crystal; space group; functional; total spin moment [μB/formula unit]
monoclinic Co3 Ni8; C2/m; r²SCAN; 11.37